DFT results

[HSE06] Pd6Au5Ag in P2/m, (001) surface, 6.9 Å film: density of states within about 0.2 eV of the Fermi level = 0.424 states/eV per atom
[r²SCAN] Ba₂SrRuO₆ in I4/m, -1.5% biaxial strain in the (001) plane (remark: not the ground state): density of states within about 0.2 eV of the Fermi level = 0.403 states/eV per atom, spin polarisation near the Fermi level = 99.99 %, largest spin moment on one atom = 1.178 μB, energy relative to the unstrained cell = 3.886 meV/atom, mean in-plane stress, positive in tension = -2.999 GPa
[r²SCAN] TaNiCu2 in P4/mmm: density of states within about 0.2 eV of the Fermi level = 0.660 states/eV per atom, mean Fermi velocity = 3.418 10⁵ m/s, Drude plasma energy (mean over directions) = 4.992 eV, Drude plasma energy (in the basal plane) = 5.449 eV, Drude plasma energy (along c) = 3.921 eV, resistivity times mean free path, ρλ (mean over directions) = 9.411 10⁻¹⁶ Ω m²
[LDA] Mg3LaZr2 in P4/mmm: density of states within about 0.2 eV of the Fermi level = 1.170 states/eV per atom
[N12] SrAlSi in P4/nmm, on the lattice of CaAlSi: density of states within about 0.2 eV of the Fermi level = 0.647 states/eV per atom
[HSE06] TaPt₂Cu in Pmmm: density of states within about 0.2 eV of the Fermi level = 0.360 states/eV per atom, mean Fermi velocity = 7.427 10⁵ m/s, shear modulus (Hill average) = 102.0 GPa, Young's modulus (Hill average) = 268.4 GPa, Poisson's ratio (Hill average) = 0.315, longitudinal speed of sound in a polycrystal = 4.619 km/s
[WC] Si2GeSn in P3m1, -2% biaxial strain in the (10-10) plane: density of states within about 0.2 eV of the Fermi level = 0.147 states/eV per atom
[GGA-PBEsol] TiCo₄Ge₃ in I4/mmm, -2.4% biaxial strain in the (001) plane: density of states within about 0.2 eV of the Fermi level = 0.695 states/eV per atom, spin polarisation near the Fermi level = -20.30 %, largest spin moment on one atom = 0.512 μB, energy relative to the unstrained cell = -1.354 meV/atom, mean in-plane stress, positive in tension = 0.737 GPa